Task: estimate the r2SCAN result for Hf$_8$Tl$_3$PbC$_4$ (space group Pmm2, orthorhombic).
Answer: calculated bandgap 0.00 eV

Task: estimate the OFR2 result for PdAu$_2$F$_5$ (space group C2/m, monoclinic) (+2% uniaxial strain along [100]).
Answer: calculated bandgap 0.00 eV

Q: What does HSE06 give for KNa$_2$In(PO$_4$)$_2$ (space group P$\bar{3}$, trigonal)?
A: The calculated bandgap is 5.70 eV.

Task: estimate the HSE06 result for Cs2ThBr6 (cesium thorium bromide) (space group Fm-3m, no. 225).
Answer: calculated bandgap 5.25 eV